r²SCAN and r²SCAN+rVV10 predicts that triclinic Pb2Se5 (P1, No. 1) has an electronic permittivity of 14.3, an ionic permittivity of 38.1, a refractive index of 3.78, a birefringence of 0.833, a reflectance below the gap of 0.339 and an electronic polarisability of 37.7 Å³ per formula unit. HSE06 predicts that triclinic CuSb2F12 (P-1, No. 2) has an electronic permittivity of 2.20, a refractive index of 1.48, a birefringence of 0.020, a reflectance below the gap of 0.038 and an electronic polarisability of 13.0 Å³ per formula unit. r²SCAN and r²SCAN+rVV10 predicts that BaYCuSe3 (Cmcm) has an electronic permittivity of 6.76, an ionic permittivity of 7.45, a refractive index of 2.60, a birefringence of 0.162, a reflectance below the gap of 0.198 and an electronic polarisability of 24.0 Å³ per formula unit. When BiOF (P4/nmm) is measured, the refractive index is 2.213 (zavaritskite, at 589 nm). r2SCAN gives zavaritskite (BiOF) (remark: has imaginary modes) an electronic permittivity of 4.57, a refractive index of 2.14, a birefringence of 0.205, a reflectance below the gap of 0.132, an electronic polarisability of 5.64 Å³ per formula unit and a highest polar longitudinal frequency of 585 cm-1.